Simulation summary

crystal  symmetry  functional  energy separation ΔE to the next valence band [eV]
Na6Ca3P4S16  R3m  DFT (r2SCAN)  0.00
Y$_2$Ti$_2$O$_5$Se$_2$  I4/mmm, #139  DFT (r2SCAN)  0.00